Computed values

- Rb<sub>2</sub>MnGeTe<sub>4</sub> (space group I-42m): r²SCAN+rVV10 unit-cell volume (16 atoms) 545.4 Å³, volume per atom 34.09 Å³
- alpha-Sn (space group Fd-3m): PET-MAD-S 1.6 (machine-learned potential) unit-cell volume 285.1 Å³, number of atoms in the cell 8, volume per atom 35.64 Å³
- MgZn<sub>2</sub>O<sub>3</sub> (space group P3m1): PBEsol unit-cell volume 142.4 Å³, number of formula units Z 2
- Ag<sub>4</sub>Al<sub>3</sub> (space group Cm): HSE06 unit-cell volume 237.3 Å³, number of formula units Z 2, volume per atom 16.95 Å³